Task: estimate the r²SCAN+rVV10 result for Ag6Te2Se (C2/c).
Answer: atomic volume 22 Å³ per atom

Task: estimate the PBE0 result for alpha-caesium chloride.
Answer: formation energy -2.1 eV per atom
Experimentally, CsCl (Pm-3m) has a formation enthalpy of -106.6 kcal/mol (298 K).

Q: What does r2SCAN meta-GGA give for magnesium germanium diarsenide (I$\bar{4}$2d, no. 122)?
A: The centre of gravity of the occupied As 4p states with respect to the top of the valence band is -2.31 eV.

Q: What does r2SCAN meta-GGA give for intermetallic MnRh$_4$In$_3$ (P4/mmm, no. 123)?
A: The number of 3d electrons per manganese atom in filled states is 5.4, the Mn 3d-band center vs. E$_F$ (occupied states) is -3.00 eV, the number of 4d electrons per rhodium atom in filled states is 8.5, the Rh 4d-band center vs. E$_F$ (occupied states) is -2.44 eV, the number of 5s electrons per indium atom in filled states is 1.0 and the In 5s-band center vs. E$_F$ (occupied states) is -6.83 eV.

Q: What does r²SCAN+U give for gadolinium uranium oxide (Gd$_4$U$_2$O$_{11}$) (C2, no. 5)?
A: The Gd spin moment magnitude (with SOC) is 6.82 μ_B, the U spin moment magnitude (with SOC) is 0.82 μ_B and the total spin magnetization with SOC is 1.84 μB per formula unit.

Task: estimate the r2SCAN meta-GGA result for intermetallic Ca$_2$Au$_4$Zn$_3$ (Cmce, no. 64).
Answer: calculated band gap in the presence of spin-orbit coupling 0.00 eV

Task: estimate the r2SCAN meta-GGA result for palladium silicide (PdSi$_3$) (P31m, no. 157).
Answer: density ρ 4.50 g/cm^3, ΔE vs. competing phases 108 meV/atom, crystal binding energy relative to isolated atoms 4.67 eV per atom and DOS at E$_F$ 0.14 per eV per atom

Q: What does MACE-MPA-0 (machine-learned potential) give for iron iridium silicide (Fe$_2$Ir$_5$Si) (Pbam, no. 55) (remark: not the ground state; without LO-TO splitting)?
A: The top zone-centre optical mode is 354 cm⁻¹.